compound  space group  functional  result
Mg2Ga2S5  P-3m1  PET-OMAD-S+D3(BJ) (machine-learned potential)  unit cell volume 171.4 Å³; number of formula units Z 1; volume per atom 19.05 Å³
rock salt scandium monoselenide  Fm-3m  r2SCAN  unit cell volume 162.8 Å³; number of atoms in the cell 8
GaAlP2  Pmm2  r2SCAN-L  unit cell volume 243.4 Å³; number of formula units Z 3
HfOTe  P4/nmm  PBE  volume of the unit cell (Z = 2) 129.6 Å³
rock-salt SrSe  Fm-3m  PBEsol  conventional cell volume 237.9 Å³; number of formula units Z 4
ZnMnSnO4  Imma  r2SCAN+U  unit-cell volume 337.7 Å³; number of formula units Z 4
NaB2P2  Pmm2  r2SCAN  cell volume V 85.15 Å³; number of atoms in the cell 5; volume per atom 17.03 Å³
TaWCoAl6  P2  r2SCAN  unit cell volume (Z = 1) 134.0 Å³